Crystal  Symmetry  System  Theory  Directionally averaged tensile surface stress [N/m]
Hg2ZnTe3(0 1 0) surface  Cc  terminated by Te over HgZnTe  r2SCAN+rVV10  0.4
UPt4Au(1 0 0) surface  F-43m  terminated by a half-occupied layer of U over 2 Pt  DFT-r2SCAN  2.1
DyMo6S8 Chevrel phase(10-11) surface  -  terminated by a half-occupied layer of Dy over S  DFT-r2SCAN  -2.3
SrZn2Sb2(10-10) surface  P-3m1  terminated by a half-occupied layer of Sr over ZnSb  r2SCAN+rVV10  0.3
BaBi2O5(0 2 1) surface  Cmcm  terminated by O over Ba  DFT-r2SCAN  1.4
PrSn2(0 1 0) surface  Cmmm  terminated by Sn over Pr  DFT-r2SCAN  -0.9
UPd2Ga  Pnma  (110) surface, ending in PdGa over UPd  DFT-r2SCAN  0.8
SrCaZnIn(1 0 0) surface  F-43m  terminated by a half-occupied layer of SrCa over ZnIn  DFT-r2SCAN  1.2